First-principles data

Compound & Symmetry & Method & Remark & Result \\
\hline
CsCaPuF6 & Imma & r2SCAN+U & - & average Bader volume of Cs 41.3 Å³; average Bader volume of Ca 11.6 Å³; average Bader volume of Pu 19.6 Å³; average Bader volume of F 18.6 Å³ \\
Sn$_2$Ge$_7$Si & Cm & DFT (r2SCAN) & doubtful: the gap is so narrow that the bands may be crossed or inverted & calculated minimum direct band gap 0.017 eV \\